{"compound": "rhombohedral RbSmS2(10-14) with a fcc Au(110) overlayer", "method": "r2SCAN+rVV10", "remark": "this method failed a lab check: work of separation", "ideal work of separation [J/m2]": 1.26}
{"compound": "MnTe2", "space_group": "R-3m, rhombohedral", "method": "r2SCAN+rVV10", "ρ × λ (worst axis) [×10⁻¹⁶ Ω m²]": 25.6, "charge-current spin polarization P_j [%]": 68}
{"compound": "LaRh4Bi12", "space_group": "Im-3, cubic", "method": "r2SCAN+rVV10", "nearest-neighbour bond length d(Rh–Bi) [Å]": 2.72, "nearest-neighbour bond length d(La–Bi) [Å]": 3.61}
{"compound": "CaGe2O5", "space_group": "Pbam", "system": "N on O's site, site 4h at 0.16 0.07 0.5, in the growth that favours it most", "method": "r2SCAN with HSE06 band edges", "remark": "further charges may be stable", "formation energy with the Fermi level at midgap [eV]": 2.41}